With r²SCAN+U, we obtain for PuZrF7 [P2_1, No. 4] a formation energy from the elements of -4.09 eV per atom.
Calculations on TiTe3 [P2_1/m, No. 11] with r²SCAN+rVV10 yield a formation energy from the elements of -0.58 eV per atom.
Calculations on PmMo3(BO3)4 [R32, No. 155] with r²SCAN+U yield a formation energy from the elements of -2.61 eV per atom.
With r²SCAN+rVV10, we obtain for ScTaRu2 [Fm-3m, No. 225] a formation energy from the elements of -0.68 eV per atom.
Calculations on AlAsO4 [Fd-3m, No. 227] with r2SCAN yield a formation energy from the elements of -1.92 eV per atom. Experimentally, AlAsO4 (P3121) has a formation enthalpy of -2.4721 eV/atom (298.15 K).
Calculations on HfTa2NbC4 [P4/mmm, No. 123] with r2SCAN yield a formation energy from the elements of -0.84 eV per atom.
With r2SCAN, we obtain for TiTa3Fe4Sb4 [P-43m, No. 215] a formation energy from the elements of -0.21 eV per atom.
Calculations on TlInGeCl6 [P312] with r²SCAN+rVV10 yield a formation energy from the elements of -1.21 eV per atom.
Calculations on Cs2PuB2O7 [C2/c, No. 15] with r²SCAN+U yield a formation energy from the elements of -2.62 eV per atom.
Calculations on KLiCdTe2 [I-4m2] with r2SCAN yield a formation energy from the elements of -1.02 eV per atom.
Calculations on NbSnSi6C4Ge4 [Amm2, No. 38] with optB86b-vdW (remark: doubtful: it includes the strain energy of another functional's geometry) yield a formation energy from the elements of 0.30 eV per atom.
With MACE-MPA-0 (machine-learned potential), we obtain for Mg4IrNiIn2 [P-6m2, No. 187] a formation energy from the elements of -0.24 eV per atom.
With r²SCAN+U, we obtain for Co8(AsPO7)(P2O7)3 [P1] a formation energy from the elements of -2.04 eV per atom.
Calculations on Mn2CoAu [P4/mmm, No. 123] with r2SCAN yield a formation energy from the elements of -0.26 eV per atom.
Calculations on a chemically disordered alloy of Gd0.625Sc0.375AlO3 [Pnma, No. 62] with r2SCAN yield a formation energy from the elements of -3.55 eV per atom.
With r²SCAN+rVV10, we obtain for CsCu2NbTe4 [Pna2_1, No. 33] a formation energy from the elements of -0.59 eV per atom.